DFT results

* BaO6Sc2Sn (R32): rigid-ion Morse (force field) cell volume (hexagonal axes, Z = 3) 397.0 Å³
* ordered ZrPtGe0.5Si0.5 (R3m): MACE-MPA-0 (machine-learned potential) unit cell volume (hexagonal axes, 18 atoms) 350.5 Å³, volume per atom 19.47 Å³
* Y2Mn2N3Cl3 (P-6m2): PET-OMat-S (machine-learned potential) unit cell volume (Z = 1) 180.6 Å³
* Ag2AlHf2ScSe8 (P2221): HSE cell volume V 688.8 Å³, number of formula units Z 2
* AlGaIn2Se4 (I-42m): PET-OMAD-S (machine-learned potential) volume of the unit cell 394.9 Å³, number of formula units Z 2
* Ni3Cu (C2/m): r²SCAN unit cell volume (Z = 2) 85.75 Å³
* CoGa2Rh3 (P2/m): GGA-PBEsol (remark: doubtful: it relaxed to a cell whose proportions differ from the given one's by over 8%) volume of the conventional unit cell 78.29 Å³, number of atoms in the cell 6
* Mn2SiO4 (Pnma): GGA-PBE unit cell volume (28 atoms) 330.1 Å³, volume per atom 11.79 Å³
* sinoite (disilicon dinitride oxide): PBE+D3(BJ) unit cell volume 234.7 Å³, number of formula units Z 4
* C12H15CuN3O5 (P-1): r²SCAN+rVV10 conventional cell volume 729.4 Å³, number of atoms in the cell 72
* CdCu2 (I41/amd): r²SCAN unit cell volume (Z = 4) 173.0 Å³, volume per atom 14.42 Å³
* As2In5N3 (I-4m2): GGA-PBEsol unit cell volume (Z = 2) 406.7 Å³
* Br6Na2Zr (Fm-3m): r²SCAN unit cell volume (Z = 4) 1165 Å³, volume per atom 32.35 Å³
* Ba2H3Cl (P-3m1): r²SCAN unit cell volume (6 atoms) 123.7 Å³
* NaO6ScTi2 (P4/mmm): SevenNet-l3i5 (machine-learned potential) unit cell volume 113.8 Å³, number of atoms in the cell 10
* Ni7ZnAs2 (I4/mmm): r²SCAN cell volume V (20 atoms) 245.8 Å³
* Ga3Ti2Zn (Cmmm): MACE-MPA-0 (machine-learned potential) cell volume 185.6 Å³, number of formula units Z 2
* AuHf (P4/nmm): r²SCAN unit cell volume (Z = 2) 77.12 Å³
* LaNiZn (P-62m): r²SCAN unit-cell volume 177.6 Å³, number of formula units Z 3
* marcasite iron disulphide (Pnnm): TPSS unit cell volume (6 atoms) 81.54 Å³
* AlAs2Ga4P3 (F222): HSE volume of the unit cell 851.7 Å³, number of formula units Z 4
* AlBiO6Sc2 (P-6m2): r²SCAN volume of the unit cell (10 atoms) 129.5 Å³, volume per atom 12.95 Å³
* fcc ruthenium metal: GFN1-xTB (tight binding) cell volume (4 atoms) 56.23 Å³, volume per atom 14.06 Å³
* GeNbSi3W (Amm2): PET-OMat-S (machine-learned potential) unit cell volume 175.6 Å³, number of atoms in the cell 12